DFT results

monoclinic Pb$_{3}$ZrTi$_{2}$O$_{9}$ (Cm, #8), Ti vacancy, Wyckoff site 2a, x = 0.65, y = 0, z = 0.17; r2SCAN with HSE06 band edges (remark: further charges may be stable); N$_{unpaired}$ (q = +1) 1; N$_{unpaired}$ (q = 0) 2; N$_{unpaired}$ (q = -4) 0.00
monoclinic Ta$_{2}$PdSe$_{2}$S$_{4}$ (C2/m, #12); r2SCAN+rVV10; interband part of Im ε(ω) at a photon energy of 0.5 eV 8.4; interband part of Im ε(ω) at a photon energy of 0.75 eV 5.7; interband part of Im ε(ω) at a photon energy of 1 eV 12; interband part of Im ε(ω) at a photon energy of 1.25 eV 4.1; interband part of Im ε(ω) at a photon energy of 1.5 eV 3.8; interband part of Im ε(ω) at a photon energy of 2 eV 6.6